{"formula": "Bi6AuO12", "sg": "R-3, no. 148", "xc": "DFT-r2SCAN", "electrons per atom (filled shells, O 2p)": 5.0, "band centre from the Fermi level (filled shells, O 2p) [eV]": -2.71}